Calculated properties

- AgCe₂CsSe₄ (#63): r2SCAN+rVV10 energy above the convex hull 0.0 meV atom⁻¹, energy of cohesion 4.68 eV per atom, mass density 5.70 g/cm3
- CrCaOSe (#31): DFT-PBEsol net spin moment 0.0 μB/atom
- Ca12Cu6In (Im-3): DFT-r2SCAN imaginary dielectric function ε2 (interband only) at 0.5 eV 108, imaginary dielectric function ε2 (interband only) at 0.75 eV 59, imaginary dielectric function ε2 (interband only) at 1 eV 25, imaginary dielectric function ε2 (interband only) at 1.25 eV 14, imaginary dielectric function ε2 (interband only) at 1.5 eV 14, imaginary dielectric function ε2 (interband only) at 2 eV 11
- RuHf₂B₂ (#127): DFT-r2SCAN formation enthalpy -0.9 eV per atom